We ran DFT (PBEsol) on CsIrTe2 [R-3m] ([0001] axis strained uniaxially by +2.25%) (remark: doubtful) and found that its average ε_∞ is 13.21 and its zero-frequency electronic refractive index (directional average) is 3.635. When Na3H2F [P-3m1] is calculated with r2SCAN meta-GGA, the average ε_∞ is 2.465, the zero-frequency electronic refractive index (directional average) is 1.570 and the double refraction (n_e − n_o) is -0.040. When Zn2SeTe [I-42d] is calculated with DFT (PBEsol) (remark: doubtful), the average ε_∞ is 8.370 and the zero-frequency electronic refractive index (directional average) is 2.893. We ran EV93 on ZnAl2Se4 [P-42m] and found that its average ε_∞ is 5.746, its zero-frequency electronic refractive index (directional average) is 2.397 and its double refraction (n_e − n_o) is -0.003. We ran DFT (PBEsol) on Y2ScInN4 [I4/mmm] (remark: doubtful) and found that its average ε_∞ is 11.31 and its zero-frequency electronic refractive index (directional average) is 3.362. We ran DFT-LDA on AlP [P4_2/mnm] ((100) plane strained biaxially by +3%) (remark: doubtful) and found that its average ε_∞ is 8.360 and its zero-frequency electronic refractive index (directional average) is 2.891. Experimentally, unstrained AlP (F-43m) has an electronic permittivity of 7.5 (300 K) and a refractive index of 2.95 (at the band-gap energy). We ran DFT (PBEsol) on KNaTa2O6 [Amm2] (under 7.5 GPa) and found that its average ε_∞ is 5.338 and its zero-frequency electronic refractive index (directional average) is 2.311. We ran DFT-LDA on Ba2MgSeO6 [Fm-3m] (remark: doubtful) and found that its average ε_∞ is 4.372 and its zero-frequency electronic refractive index (directional average) is 2.091. When Ba3Lu4O9 [R32] ((0001) plane strained biaxially by -1%) is calculated with r2SCAN+D3(BJ), the average ε_∞ is 4.044, the zero-frequency electronic refractive index (directional average) is 2.011 and the double refraction (n_e − n_o) is 0.052. We ran DFT-LDA on rock-salt LiBr and found that its average ε_∞ is 3.692, its zero-frequency electronic refractive index (directional average) is 1.921 and its double refraction (n_e − n_o) is 0.000. Experimentally, it has an electronic permittivity of 3.17 and a refractive index of 1.784 (at 589 nm, 298 K). When KTl2TaO4 [Cm] (-0.5% biaxial strain in the (001) plane) is calculated with AK13, the average ε_∞ is 3.482 and the zero-frequency electronic refractive index (directional average) is 1.866. We ran DFT (PBEsol) on CsRbSrSe2O8 [R3m] and found that its average ε_∞ is 2.904, its zero-frequency electronic refractive index (directional average) is 1.704 and its double refraction (n_e − n_o) is -0.018.